Calculated properties

IrRhCo (P3m1) by r²SCAN+SOC => orbital moments (spins along c, Co) 0.098 μB
AmCs2Te3O12 (R-3m) by r²SCAN => field gradient Vzz (Cs) -2.32 ×10²¹ V/m², field gradient's asymmetry (Cs) 0.00, quadrupole coupling size (Cs) 0.193 MHz, highest NQR line (Cs) 0.041 MHz, field gradient Vzz (Te) -18.2 ×10²¹ V/m², field gradient's asymmetry (Te) 0.30